Calculated properties

[r²SCAN+rVV10] film of tetragonal FePt(100) on orthorhombic YAlO3(001): shortest distance across = 2.02 Å, interface dipole = -0.0465 eV
[r²SCAN] Sr2ScHO3 (P4/nmm): electron effective mass = 2.80 electron masses
[r²SCANh] ZrSn15O32 (Fmmm): magnetic moment = 0.00 μB per atom
[r²SCAN] Sr2PtAg (Amm2): plasma frequency = 3.93 eV, rms Fermi velocity = 6.30 ×10⁵ m/s, resistivity times mean free path = 21.5 ×10⁻¹⁶ Ω m², lowest plasma frequency = 3.16 eV, highest plasma frequency = 4.66 eV, resistivity times mean free path along best axis = 16.2 ×10⁻¹⁶ Ω m²
[HSE06] PtCu3 (Pmm2), under uniaxial strain of -3% in the [010] direction: density of states within about 0.2 eV of the Fermi level = 0.210 states/eV per atom, mean Fermi velocity = 10.17 10⁵ m/s
[r²SCAN] AuBiOS (Cmme): lattice constant a = 5.652 Å, lattice constant b = 5.671 Å, lattice constant c = 9.212 Å, density = 10.21 g/cm³, mean distance to the nearest neighbour = 2.368 Å, mean distance from S to its 2 nearest neighbours = 2.387 Å
[HSE06] Ca3V12O29(BO3) (P1): formation energy = -2.59 eV per atom
[HSE06] β-Si3N4, (Si_{N} + Si_{N}) complex: net spin moment (charge +2) = 0 μB, net spin moment (charge 0) = 0 μB, net spin moment (charge -2) = 0 μB
[r²SCAN+rVV10] CuAu2Br6 (P21/c): computed band gap with spin-orbit coupling = 0.00 eV
[r²SCAN] NaMgP (P63mc): formation energy = -0.67 eV per atom
[r²SCAN+rVV10] SnGe2F8 (C2/m): energy above hull = 88 meV/atom, cohesive energy = 4.13 eV/atom, density = 4.25 g/cm³, formation energy with spin-orbit coupling = -2.426 eV/atom
[r²SCAN] La2ON (P-3m1): plasma frequency = 3.35 eV, rms Fermi velocity = 4.13 ×10⁵ m/s, resistivity times mean free path = 18.4 ×10⁻¹⁶ Ω m², lowest plasma frequency = 2.74 eV, highest plasma frequency = 4.33 eV, resistivity times mean free path along best axis = 10.7 ×10⁻¹⁶ Ω m²